First-principles data

[DFT (r2SCAN)] Ca2LaSbN [P4/mmm]: ε2 at 3 eV excluding the intraband (Drude) term = 7.1, ε2 at 5 eV excluding the intraband (Drude) term = 6.6
[r2SCAN+rVV10] Y8ZnTe4S3 [R-3m]: ε2 at 0.5 eV excluding the intraband (Drude) term = 43, ε2 at 0.75 eV excluding the intraband (Drude) term = 25, ε2 at 1 eV excluding the intraband (Drude) term = 18, ε2 at 1.25 eV excluding the intraband (Drude) term = 13, ε2 at 1.5 eV excluding the intraband (Drude) term = 14, ε2 at 2 eV excluding the intraband (Drude) term = 7.2